{"formula": "monoclinic Cu3GaAl2Se6", "sg": "C2", "case": "iron replacing copper (FeCu), site 2a at 0 0 0", "xc": "r2SCAN with HSE06 band edges", "charge-state transition level (1+/0) referenced to the VBM [eV]": 1.05, "charge-state transition level (1+/0) under the CBM [eV]": 0.86}
{"formula": "NiRu3Sb8", "sg": "P2/m", "xc": "r²SCAN", "heat of formation [eV per atom]": -0.24}